Computed values

DFT-r2SCAN gives monoclinic CoCrV₃B₄ (Cm, monoclinic) a volume of the unit cell (18 atoms) of 160.7 Å³ and a volume per atom of 8.930 Å³. r2SCANh gives monoclinic InCu₁₅Ba₁₆O₂₄ (Cm, monoclinic) a unit cell volume (Z = 2) of 2390 Å³. PW91 gives cubic ZnO (F-43m, cubic) a unit cell volume of 98.34 Å³, a number of atoms in the cell of 8 and a volume per atom of 12.29 Å³. SevenNet-0 (machine-learned potential) predicts that rhombohedral AuK₅CS (R3m, rhombohedral) has a volume of the unit cell (hexagonal axes) of 971.7 Å³ and a number of formula units Z of 3. DFT-r2SCAN predicts that tetragonal Cu₃HgPd₂ (P4/mmm, tetragonal) has a volume of the conventional unit cell (6 atoms) of 84.74 Å³. PET-OMat-S+D3(BJ) (machine-learned potential) predicts that KGaSe2 (C2/c) has a cell volume (Z = 4) of 460.6 Å³ and a volume per atom of 28.79 Å³. DFT-r2SCAN gives tetragonal V₂TiH₄ (I4₁/a, tetragonal) a cell volume V (28 atoms) of 209.3 Å³. SevenNet-0 (machine-learned potential) predicts that tetragonal Al₅CoRh₄ (P4/mmm, tetragonal) has a volume of the conventional unit cell of 132.0 Å³ and a number of atoms in the cell of 10. MACE-MPA-0 (machine-learned potential) predicts that cubic Mn₂Sc (Fd-3m, cubic) has a volume of the conventional unit cell of 339.6 Å³, a number of formula units Z of 8 and a volume per atom of 14.15 Å³. vdW-DF3-opt1 gives monoclinic ordered Cd₀.₂₅Mg₀.₇₅Se₀.₅S₀.₂₅Te₀.₂₅ (Cm, monoclinic) a unit cell volume of 437.5 Å³ and a number of atoms in the cell of 16. DFT-PBE gives CoIrSi2 (P21) a cell volume of 98.55 Å³ and a number of atoms in the cell of 8. DFT-PBEsol predicts that monoclinic ordered In₀.₈Ga₀.₂P₀.₈As₀.₂ (Cm, monoclinic) has a cell volume (20 atoms) of 495.2 Å³. DFT-r2SCAN gives KScO2 (P63/mmc) a unit cell volume of 109.0 Å³, a number of formula units Z of 2 and a volume per atom of 13.62 Å³. DFT-r2SCAN predicts that cubic AgCa₂Li (Fm-3m, cubic) has a unit cell volume of 435.0 Å³ and a number of atoms in the cell of 16. DFT-r2SCAN predicts that tetragonal ZnAu₃La₂Ge₄ (P-4m2, tetragonal) has a conventional cell volume (Z = 1) of 207.7 Å³. DFT-HSE06 predicts that rhombohedral Al₃In₅P₄Sb₄ (R3m, rhombohedral) has a conventional cell volume (hexagonal axes) of 1346 Å³ and a number of formula units Z of 3. DFT-r2SCAN gives TiNi4Au (F-43m) a cell volume of 293.8 Å³ and a number of atoms in the cell of 24. MACE-MPA-0 (machine-learned potential) gives monoclinic Y₂InGaN₄ (P2/m, monoclinic) a conventional cell volume of 104.4 Å³ and a number of formula units Z of 1. DFT-PBE gives CaYOs2Si2 (P4mm) a volume of the conventional unit cell (6 atoms) of 119.6 Å³. DFT-r2SCAN gives rhombohedral Sc₂GeTe (R3m, rhombohedral) a cell volume (hexagonal axes) of 283.7 Å³, a number of atoms in the cell of 12 and a volume per atom of 23.64 Å³. DFT-HSE06 predicts that trigonal NbSi₅C₄Ge₂ (P3m1, trigonal) has a unit cell volume of 162.5 Å³ and a number of atoms in the cell of 12. DFT-PBEsol predicts that cubic Sn₅Ge₃ (P-43m, cubic) has a cell volume V of 240.9 Å³ and a number of formula units Z of 1. DFT-r2SCAN predicts that orthorhombic RhMn₂Ge₂ (Pmma, orthorhombic) has a unit cell volume (Z = 2) of 155.0 Å³. r2SCAN+SOC gives rhombohedral AgY₂C (R-3m, rhombohedral) a unit cell volume (hexagonal axes, 12 atoms) of 252.7 Å³. DFT-r2SCAN gives monoclinic InAu₂EuO₄ (P2/m, monoclinic) a conventional cell volume of 129.4 Å³, a number of formula units Z of 1 and a volume per atom of 16.18 Å³. AM05 gives monoclinic WLuBa₂O₆ (C2/m, monoclinic) a conventional cell volume (20 atoms) of 286.6 Å³. DFT-PBEsol gives tetragonal Zn₂CdCa₂Te₅ (I-4m2, tetragonal) a unit cell volume of 691.3 Å³ and a number of atoms in the cell of 20. r2SCAN+U predicts that NaFePO4 (Pnma) has a volume of the unit cell of 324.8 Å³ and a number of atoms in the cell of 28. r2SCAN+rVV10 gives triclinic Sc₃Au₂F₁₅ (P-1, triclinic) a volume of the conventional unit cell of 1408 Å³ and a number of atoms in the cell of 80. r2SCAN+rVV10 predicts that rhombohedral CrLiS₂ (R3m, rhombohedral) has a conventional cell volume (hexagonal axes) of 204.7 Å³ and a number of formula units Z of 3. r2SCAN+rVV10 predicts that tetragonal GaHg₂NaTe₄ (I-42m, tetragonal) has a conventional cell volume (Z = 2) of 546.7 Å³ and a volume per atom of 34.17 Å³. DFT-r2SCAN predicts that Cr2Se3 (P-1) has a volume of the conventional unit cell (Z = 4) of 407.0 Å³.